Computed values

Calculations on K2SbI6 (P21/c, monoclinic) with r2SCAN+rVV10 yield a unit cell volume (18 atoms) of 731.9 Å³.
With DFT-PBE, we obtain for Ga2P3O9F3 (P1) a unit cell volume of 311.8 Å³ and a number of formula units Z of 1.
With DFT-r2SCAN, we obtain for Al8Rh4Zr3 (Fm-3m, cubic) a unit cell volume (Z = 8) of 1894 Å³.
With DFT-r2SCAN, we obtain for TlCrO4F (C2/m) a unit cell volume of 459.2 Å³ and a number of atoms in the cell of 28.
Calculations on Zr2NbAuN (P4/mmm) with DFT-PBEsol yield a unit cell volume (5 atoms) of 82.11 Å³ and a volume per atom of 16.42 Å³.
Calculations on BiCd2Ba2AsF2 (P4mm, tetragonal) with PET-MAD-S 1.6+D3(BJ) (machine-learned potential) yield a unit cell volume of 197.3 Å³ and a number of formula units Z of 1.
Calculations on BiGaBa6O2 (P4/mmm, tetragonal) with SevenNet-l3i5 (machine-learned potential) yield a unit cell volume of 340.0 Å³ and a number of atoms in the cell of 10.
With PET-OMat-S+D3(BJ) (machine-learned potential), we obtain for tetragonal scheelite bismuth vanadate (I41/a, tetragonal) a unit cell volume (Z = 4) of 309.2 Å³.
With rev-vdW-DF2, we obtain for Ca2Li2Br3Cl3 (P1, triclinic) a unit cell volume of 257.0 Å³ and a number of formula units Z of 1.
Calculations on Ag4In3 (I4mm) with MACE-MPA-0 (machine-learned potential) (remark: doubtful: it relaxed to a cell whose proportions differ from the given one's by over 8%) yield a unit cell volume of 295.0 Å³ and a number of atoms in the cell of 14.
With r2SCAN+rVV10, we obtain for RbCsGeI4 (I4mm, tetragonal) a unit cell volume of 628.2 Å³, a number of atoms in the cell of 14 and a volume per atom of 44.87 Å³.
With DFT-r2SCAN, we obtain for Ti2MnCu (P4/mmm) a unit cell volume of 54.44 Å³ and a number of atoms in the cell of 4.
With DFT-r2SCAN, we obtain for TiHfSr2O6 (P21/c, monoclinic) a unit cell volume of 255.8 Å³, a number of formula units Z of 2 and a volume per atom of 12.79 Å³.
Calculations on Cu2MgSr2 (Immm, orthorhombic) with DFT-r2SCAN yield a unit cell volume of 265.2 Å³, a number of formula units Z of 2 and a volume per atom of 26.52 Å³.
Calculations on chalcopyrite FeAgSe2 with DFT-r2SCAN yield a unit cell volume (16 atoms) of 384.2 Å³.
With DFT-r2SCAN, we obtain for CrCo2Te4 (C2/m, monoclinic) a unit cell volume (Z = 2) of 304.1 Å³.
Calculations on Mn3VFe4Co4Si4 (P-43m) with PET-OMat-S (machine-learned potential) yield a unit cell volume (Z = 1) of 177.2 Å³ and a volume per atom of 11.08 Å³.
Calculations on RuMgLa2Ba (P4/mmm, tetragonal) with DFT-r2SCAN yield a unit cell volume of 168.9 Å³, a number of atoms in the cell of 5 and a volume per atom of 33.78 Å³.
Calculations on Mo2SeTe3 (Imm2, orthorhombic) with rev-vdW-DF2 yield a unit cell volume (24 atoms) of 581.7 Å³ and a volume per atom of 24.24 Å³.
With rSCAN, we obtain for Al2CaP2 (R-3m, rhombohedral) a unit cell volume (hexagonal axes) of 319.9 Å³ and a number of formula units Z of 3.
With DFT-r2SCAN, we obtain for SnRh6U (P4/mmm, tetragonal) a unit cell volume of 124.1 Å³ and a number of atoms in the cell of 8.
With rev-vdW-DF2, we obtain for Zn3CdTe4 (P-43m, cubic) a unit cell volume of 249.7 Å³ and a number of atoms in the cell of 8.
With r2SCAN+rVV10, we obtain for ZrYTlS6 (C2/m, monoclinic) a unit cell volume (36 atoms) of 827.6 Å³ and a volume per atom of 22.99 Å³.
Calculations on Y6AsS5 (C2/m, monoclinic) with DFT-r2SCAN yield a unit cell volume of 520.9 Å³, a number of formula units Z of 2 and a volume per atom of 21.70 Å³.